First-principles data

Within r²SCAN, AgGaSi2As2P2 (C2) (temperature: 300, carriers: holes, doping: 19) is found to have a mobility of holes at 300 K by AMSET along the second-best axis of 203 cm²/(V s), a share of polar phonons in the pure crystal's scattering of holes at 300 K of 85 %, a rate at which polar phonons scatter holes in the pure crystal at 300 K of 12.6 per ps, a mobility with 10¹⁹ holes per cm³ at 300 K by AMSET of 89 cm²/(V s), a conductivity with 10¹⁹ holes per cm³ at 300 K by AMSET of 143 S/cm and a peak power factor with holes at 300 K by AMSET along the best axis of 74.6 μW/(cm K²).